Calculated properties

## hexagonal WN(0001) deposited on cubic AlSb(110)
r2SCAN+rVV10 results
shortest nearest-neighbour distance across the interface: 2.59 Å
interface dipole Δ: 1.14 eV

## BaMg4In2 (P42/mnm)
r2SCAN results
average volume per atom: 27.6 Å³/atom